Computed values

When CaIn2P2(10-10) (P6_3/mmc) on gold(I) bromide (001) (P4_2/ncm) is calculated with r2SCAN+rVV10, the ideal work of separation (W_sep) is 0.21 J/m2, the shortest distance across the interface is 2.89 angstrom and the interface dipole barrier is -0.42 eV. We ran r²SCAN on Pb3SnSeTe3 in P4/mmm (+1% biaxial strain in the (001) plane) (remark: without LO-TO splitting) and found that its top zone-centre optical mode is 120 cm⁻¹. When interstitial H in LiGeBO4 in I-4 is calculated with r2SCAN with HSE06 band edges, the transition level (+/-) above Ev is 4.72 eV and the transition level (+/-) below Ec is 2.07 eV. We ran r2SCAN+rVV10 on RbNiH in Cmcm (remark: doubtful: the cells may be in different spin or electronic states, so their differences needn't come from the stated change) and found that its DOS within ~0.2 eV of EF is 0.224 states/eV per atom. When CaZn3O4 in Cm is calculated with r²SCAN, the band gap pressure coefficient is 16.6 meV/GPa, the calculated dE_g/d ln V is -2.04 eV, the calculated V(∂Eg^dir/∂V) is -2.04 eV and the K is 123 GPa. We ran r²SCAN on V_Si^{0} in thortveitite-type In2Si2O7 (Si-rich conditions) and found that its change in total magnetic moment is 0.0 μB. We ran r²SCAN on HfNb3(PO4)6 in R3 and found that its total spin magnetic moment with spin-orbit coupling is 0.99 μB per formula unit. When Ni3Pt in P6_3/mmc is calculated with r²SCAN, the magnetic moment at the Ni site is 0.88 μB and the magnetic moment at the Pt site is 0.37 μB. When O_i in Al11O15N in P1 is calculated with r2SCAN with HSE06 band edges, the number of unpaired electrons in the +1 charge state is 1, the number of unpaired electrons in the 0 charge state is 0.00, the number of unpaired electrons in the -1 charge state is 1 and the number of unpaired electrons in the -2 charge state is 0.00. We ran GGA-PBEsol on Pb8Se5STe2 in F222 and found that its formation energy is -0.48 eV atom⁻¹. We ran r²SCAN on a neutral Ru vacancy in ThCr2Si2-type BaRu2As2 in I4/mmm (Ru-rich) and found that its E_f (unrelaxed) is 1.29 eV and its change in total magnetic moment is 0.0 μB. We ran r²SCAN on In in I4/mmm and found that its interband contribution to ε2 at 0.5 eV is 54, its interband contribution to ε2 at 0.75 eV is 35, its interband contribution to ε2 at 1 eV is 25, its interband contribution to ε2 at 1.25 eV is 26, its interband contribution to ε2 at 1.5 eV is 41 and its interband contribution to ε2 at 2 eV is 13. We ran r2SCAN+rVV10 on TlLuTe2 in R-3m and found that its energy above the ground-state hull is 0.0 meV/atom, its E_coh per atom is 4.14 eV atom⁻¹, its theoretical density is 7.99 g/cm³ and its ΔHf (incl. SOC) is -1.113 eV atom⁻¹. In the lab, TlLuTe2 (R-3m) shows a density of 7.73 g/cm³ (α-NaFeO2 type, X-ray density). We ran r²SCAN on ScTaPt6 in P4/mmm and found that its bulk modulus B is 247 GPa. When the (H_i + Te_Sb) complex in zinc blende GaSb is calculated with HSE (remark: the host may rearrange around Te_Sb–H_i(0); at or just beyond a band edge in HSE06), the transition level (2+/0) above Ev is -0.01 eV and the transition level (2+/0) below Ec is 0.77 eV. We ran HSE on Si_Li^{0} in Li2IrSi3 in P6_3/mmc (relative to the pure elements, supercell of 36 atoms) (remark: doubtful: it includes the strain energy of another functional's geometry) and found that its formation energy is 1.75 eV. When antimony(0001) (R-3m) on titanium aluminum carbide 312 (0001) (P6_3/mmc) is calculated with r2SCAN+rVV10, the ideal work of separation (W_sep) is 2.17 J/m2, the shortest distance across the interface is 2.65 angstrom and the interfacial contact potential is -0.782 eV. We ran r2SCAN+rVV10 on Sc2HfSe4 in Cmmm and found that its theoretical density is 6.26 g/cm³, its formation energy with respect to competing phases is 21 meV/atom, its E_coh per atom is 5.49 eV atom⁻¹ and its DOS at EF is 0.45 per eV per atom. We ran r²SCAN on Sr2Pt4Ga3Sb in P-4m2 and found that its calculated band gap including spin-orbit coupling is 0.00 eV. We ran r2SCAN with spin–orbit coupling on Ag2CdO4 in I4_1/a (remark: The undoped crystal's own electrons and holes change the coefficient by 10 μV/K or more up to 10¹⁹ per cm³ at 900 K, and the second set's often at heavier doping and lower temperature too. Those values, of which some even have their sign reversed, hang on the gap, and on giving electrons and holes the same relaxation time. r2SCAN usually makes a gap too narrow. HSE06 gives these bands a gap of 2.15 eV; The holes are so heavy that they may hop rather than move in bands, which the calculation assumes) and found that its Seebeck coefficient Sa of the undoped material at 600 K is -522 uV/K, its Seebeck coefficient Sa of the undoped material at 900 K is -380 uV/K, its intrinsic c-axis thermopower at 600 K is -478 uV/K and its intrinsic c-axis thermopower at 900 K is -379 uV/K. We ran r2SCAN+rVV10 on Fm-3m Pd(100) on I41/a SrZnF4(001) (remark: this method failed a lab check: work of separation) and found that its ideal work of separation (W_sep) is 0.630 J/m2. When CaAg4Au8 in I4/mmm is calculated with r²SCAN, the electric field gradient Vzz at Ca is 0.39 ×10²¹ V/m², the asymmetry parameter η of the Ca EFG tensor is 0.00, the Ca quadrupolar coupling magnitude is 0.384 MHz, the highest-frequency Ca NQR line is 0.082 MHz, the electric field gradient Vzz at Ag is 6.42 ×10²¹ V/m² and the asymmetry parameter η of the Ag EFG tensor is 0.75. We ran r²SCAN on Ga8Al3 in C2/m and found that its stiffness coefficient c46 is -1.7 GPa. We ran GGA-PBEsol on BaSrIn2 in P4/mmm and found that its DOS within ~0.2 eV of EF is 0.578 states/eV per atom, its average vF is 5.645 10⁵ m/s, its shear modulus (VRH average) is 17.05 GPa, its polycrystalline Young's modulus (Hill) is 42.82 GPa, its C11 is 38.33 GPa and its C12 is 24.35 GPa.